With r2SCAN, we obtain for the (0001) surface of SrCa3Al8 (space group R3m) (ending in 3 Al over Ca, Al, Ca, 3 Al and Ca and, on the other side, ending in Sr over Al) a mean surface energy of 0.93 J/m² and a mean tensile surface stress averaged over directions of 1.4 N/m.

Calculations on the (20-1) surface of AlGa₂AsSe₃ (space group Cm) (outermost layer Se, subsurface Al and, on the other side, outermost layer Ga, subsurface As) with r2SCAN+rVV10 yield a mean surface energy of 0.66 J/m² and a mean tensile surface stress averaged over directions of 0.3 N/m.

With r2SCAN, we obtain for the (010) surface of ε-tricopper antimonide (space group Pmmn) (outermost layer CuSb, subsurface 2 Cu and, on the other side, outermost layer 2 Cu, subsurface CuSb) a mean surface energy of 0.43 J/m² and a mean tensile surface stress averaged over directions of 3.2 N/m.

With r2SCAN, we obtain for the (011) surface of Ag₂Mg₅Ba (space group Immm) (outermost layer Ba, subsurface Mg and, on the other side, outermost layer Mg, subsurface Ag) a mean surface energy of 0.78 J/m² and a mean tensile surface stress averaged over directions of 0.3 N/m.